Simulation summary

r2SCAN run on MnP-type nickel monosilicide (Pnma), dilute S solute (remark: it replaces Si; with a chemical potential of -0.31 eV for the replaced atom) finished: heat of solution with respect to the pure elemental solute = 0.71 eV
r2SCAN run on Ni4GeSi3 (P21/m), dilute Ca solute (remark: it replaces Si; with a chemical potential of -0.31 eV for the replaced atom) finished: heat of solution with respect to the pure elemental solute = 0.83 eV